DFT results

Task: estimate the DFT-r2SCAN result for MgZnSiO4 [P2/m].
Answer: unit cell volume (Z = 2) 125.6 Å³

Task: estimate the DFT-r2SCAN result for Na4C4P3N [Fmm2].
Answer: cell volume V 1013 Å³ and number of formula units Z 4

Task: estimate the PET-OMat-S (machine-learned potential) result for CaLaAuSSe2 [Cmcm].
Answer: cell volume V 603.2 Å³ and number of atoms in the cell 24

Q: What does DFT-PBEsol give for BaMg6Al2 [P4/mmm]?
A: The cell volume V (9 atoms) is 222.5 Å³ and the volume per atom is 24.72 Å³.

Task: estimate the vdW-DF2 result for MgYScHfO6 [R3].
Answer: volume of the conventional unit cell (hexagonal axes) 386.3 Å³, number of atoms in the cell 30 and volume per atom 12.88 Å³

Q: What does PET-MAD-S 1.6+D3(BJ) (machine-learned potential) give for AuCuGa2Te2Se2 [C2]?
A: The unit cell volume is 405.2 Å³, the number of atoms in the cell is 16 and the volume per atom is 25.33 Å³.

Task: estimate the DFT-PBE result for FeB-type titanium monosilicide [Pnma].
Answer: cell volume V (Z = 4) 119.6 Å³

Task: estimate the DFT-r2SCAN result for V2WN3 [P-62c].
Answer: cell volume V (Z = 2) 109.4 Å³